Task: estimate the r²SCAN result for Zn6Cu3Pt (space group P2_1/m).
Answer: plasma frequency 6.70 eV, Fermi velocity vF (rms) 9.54 ×10⁵ m/s, electrical resistivity times electron MFP 11.0 ×10⁻¹⁶ Ω m², ħω_p,min 5.24 eV, maximum plasma energy ħω_p 8.13 eV and resistivity × MFP along the best axis 7.61 ×10⁻¹⁶ Ω m²

Task: estimate the HSE06 result for arsenic on the nitrogen site in Hf3MgN (space group Cmcm) (16.7% As-doped).
Answer: D(E) averaged from about 0.4 eV below to about 0.4 eV above EF 0.376 states/eV per atom

Task: estimate the r2SCAN + spin-orbit coupling result for PtSe4 (space group P2_1/c) (remark: The undoped crystal's own electrons and holes change the coefficient by 10 μV/K or more up to 10²¹ per cm³ at 300 K, up to 10²¹ at 600 K and up to 10²¹ at 900 K, and the second set's often at heavier doping and lower temperature too. Those values, of which some even have their sign reversed, hang on the overlap, and on giving electrons and holes the same relaxation time. r2SCAN can close a real gap. HSE06 gives these bands no gap).
Answer: electrical conductivity divided by relaxation time (undoped, third-best conducting axis, 300 K) 33 ×10¹⁸ per Ω m s, electrical conductivity divided by relaxation time (undoped, third-best conducting axis, 600 K) 34 ×10¹⁸ per Ω m s and electrical conductivity divided by relaxation time (undoped, third-best conducting axis, 900 K) 35 ×10¹⁸ per Ω m s

Q: What does r2SCAN+U+rVV10 give for Fe2HgRbI8 (space group P1)?
A: The Vzz(Rb) is -1.68 ×10²¹ V/m², the EFG asymmetry parameter η at the Rb site is 0.88, the magnitude of e²qQ/h at the Rb site is 5.41 MHz and the highest Rb NQR frequency is 3.04 MHz.

Q: What does r²SCAN give for RuUH6 (space group R-3m)?
A: The effective density of states for holes at T = 300 K is 3e+20 cm^-3, the VB1–VB2 splitting in the spin channel of the VBM is 0.12 eV and the energy separation between the spin-up and spin-down valence-band maxima is 0.93 eV.

Q: What does r²SCAN give for the VTiZnLiN4 (102) surface (space group Pc)?
A: The surface energy is 1.00 J m-2.

Q: What does r²SCAN give for CuPdBaSi2 (space group I-4m2)?
A: The plasma frequency is 4.83 eV, the Fermi velocity vF (rms) is 5.80 ×10⁵ m/s, the electrical resistivity times electron MFP is 13.4 ×10⁻¹⁶ Ω m², the ħω_p,min is 4.61 eV, the maximum plasma energy ħω_p is 5.24 eV and the resistivity × MFP along the best axis is 13.0 ×10⁻¹⁶ Ω m².

Task: estimate the r²SCAN result for Au4Ag (space group Immm).
Answer: C11 185 GPa, C12 134 GPa, C13 115 GPa, C22 164 GPa, C23 134 GPa and C33 187 GPa

Task: estimate the r2SCAN+rVV10 result for PbSr4I4 (space group C2/m) (T = 300 K).
Answer: lattice component of thermal conductivity (κl) 0.98 W/mK, κL (isotopically pure) 0.98 W/mK, phonon thermal conductivity for a grain size of 100 nm 0.73 W/mK, lattice heat diffusivity 1.0 mm²/s, isochoric heat capacity per unit volume 0.96 MJ/(m³ K) and heat-capacity-weighted anharmonic phonon linewidth as a percentage of frequency 3.1

Q: What does r2SCAN with HSE06 band edges give for the TiSi/6H-SiC(0001) interface (remark: this method failed its lab check)?
A: The Schottky barrier height for electrons is 0.92 eV and the Schottky barrier height for holes is 1.99 eV.

Q: What does r2SCAN+rVV10 give for LaMnInSe3 (space group Cmcm)?
A: The DOS effective mass md* of the conduction band is 6.5 m_0, the effective density of states at the conduction band edge at 300 K is 4.1e+20 cm^-3, the CB1–CB2 separation within the CBM spin channel is 0.00 eV, the mh is 0.89 m_0, the hole DOS mass mdh is 1.7 m_0 and the effective density of states for holes at T = 300 K is 5.6e+19 cm^-3.

Task: estimate the AM05 result for CoRh2Se6 (space group C2/m).
Answer: D(E) averaged from about 0.2 eV below to about 0.2 eV above EF 0.298 states/eV per atom

Task: estimate the PBEsol result for W3Ti2ScC6 (space group R3m).
Answer: cell volume per atom 10.2 A^3/atom

Task: estimate the r2SCAN+rVV10 result for a-Sn-In-Ga-O (cation ratio Sn:In:Ga = 65:28:7) (remark: a learned potential made the glass; this method failed its lab check; its conductivities tend to be low).
Answer: kAF (T = 100 K) 0.445 W/mK, kAF (T = 150 K) 0.590 W/mK, kAF (T = 200 K) 0.693 W/mK, kAF (T = 250 K) 0.765 W/mK, kAF (T = 400 K) 0.877 W/mK and kAF (T = 500 K) 0.911 W/mK

Task: estimate the SevenNet-0 (machine-learned potential) result for Rh2W (space group Cmcm).
Answer: lowest ω_opt(Γ) (< 0 if imaginary) 55.66 1/cm

Q: What does WC give for gold on the iridium site in NiIrNb6 (space group Pm-3) (1 out of 4)?
A: The D(E) averaged from about 0.4 eV below to about 0.4 eV above EF is 0.998 states/eV per atom.

Q: What does HSE06 + spin-orbit coupling give for electrons in MgZnSnF6 (space group P312)?
A: The S at carrier concentration 1e+18 cm⁻³ and T = 900 K is -608 uV/K, the S at carrier concentration 1e+19 cm⁻³ and T = 900 K is -412 uV/K, the S at carrier concentration 1e+20 cm⁻³ and T = 900 K is -231 uV/K and the S at carrier concentration 1e+21 cm⁻³ and T = 900 K is -122 uV/K.

Task: estimate the r2SCAN+rVV10 result for GaZnCl4 (space group P-1).
Answer: computed band gap 3.66 eV

Task: estimate the r2SCAN+rVV10 result for AuBa5P (space group P2_1/m).
Answer: cell volume per atom 48.9 A^3/atom

Q: What does r2SCAN + spin-orbit coupling give for electrons in Tm2O2(CN2) (space group P-3m1)?
A: The S at carrier concentration 1e+18 cm⁻³ and T = 300 K is -449 uV/K, the S at carrier concentration 1e+19 cm⁻³ and T = 300 K is -255 uV/K, the S at carrier concentration 1e+20 cm⁻³ and T = 300 K is -96 uV/K and the S at carrier concentration 1e+21 cm⁻³ and T = 300 K is -31 uV/K.

Task: estimate the r²SCAN result for GaIr2YB (space group Cmcm).
Answer: ε1 at 633 nm 1.2 and imaginary relative permittivity (2nk) at 633 nm 17

Q: What does r²SCAN give for the Mn3Li2Si3O10 (11-1) surface (space group C2/c) (remark: may be polar)?
A: The surface energy is 0.97 J m-2.

Task: estimate the HSE06 result for CuAc4O7 (space group C2/m).
Answer: maximum absolute site-projected moment within Cu spheres 0.62 Bohr magnetons

Task: estimate the r2SCAN+rVV10 with HSE06 band edges result for the nitrogen vacancy in PtN2S2 (space group C2/m).
Answer: (+/0) CTL above the VBM 0.15 eV, (+/0) CTL below the CBM 2.52 eV, (0/2-) CTL above the VBM 2.53 eV and (0/2-) CTL below the CBM 0.14 eV

Task: estimate the PBEsol result for Al5CuPt2 (space group Pm).
Answer: Debye temperature from elastic wave velocities 329.1 K

Task: estimate the r²SCAN result for AlAu2 (space group Cmc2_1).
Answer: 5d-projected electron count per Au site in the occupied bands 9.6, occupied Au 5d band center relative to the Fermi level -5.48 eV, 3p-projected electron count per Al site in the occupied bands 2.5 and occupied Al 3p band center relative to the Fermi level -4.64 eV

Q: What does MGGAC give for C5H5BrIN (space group P2_1/m) (remark: doubtful)?
A: The electron effective mass m* is 3.75 m_0.

Q: What does r²SCAN give for SnMn2Se4 (space group P2/m)?
A: The average Se-site bond length (first coordination sphere) is 2.717 angstrom.

Q: What does PET-OMat-S+D3(BJ) (machine-learned potential) give for CrSiTe3 (space group R-3) (uniaxial [1-100] strain of +0.8%)?
A: The E(ε) − E(0) is 0.386 meV per atom and the uniaxial stress (+ tensile, − compressive) is 0.609 GPa.

Task: estimate the r2SCAN+rVV10 result for Hg3Cs2Se4 (space group Ibam).
Answer: root-mean-square displacement of Cs along one axis at 298 K 0.170 angstrom, root-mean-square displacement of Hg along one axis at 298 K 0.176 angstrom and root-mean-square displacement of Se along one axis at 298 K 0.150 angstrom

Q: What does r2SCAN+rVV10 give for SnFeAs (space group P-3m1)?
A: The maximum local magnetic moment is 2.82 Bohr magnetons and the Fermi-level spin polarization magnitude is 19 %.

Task: estimate the r²SCAN result for RhSi2O(PO4)3 (space group P321) (remark: signs depend on the cell's orientation).
Answer: second harmonic generation (SHG) coefficient d11 -0.07 pm/V